compound  symmetry  case  method  remark  result
SrTaIr  P4/nmm  -  DFT-LDA  -  cell volume per atom 24.2 Å³ per atom
Li2CeFeH8  #10  -  HSE06 hybrid DFT  -  calculated minimum direct band gap 1.53 eV
Mg3Se2Te  #44  -  PET-MAD-S 1.6 (machine-learned potential)  -  lowest optical phonon frequency at Γ (imaginary shown as negative) 59.97 cm-1
orthorhombic Mo2C  -  600 K  r2SCAN meta-GGA  metallic, and in good metals electrons carry most of the heat; by r2SCAN, their part is 22 W/(m K) at 300 K; the lattice part leaves out scattering by electrons, so may be too high  κL along a 10 W m-1 K-1; κph ∥ b 11 W m-1 K-1; lattice thermal conductivity along the c axis 12 W m-1 K-1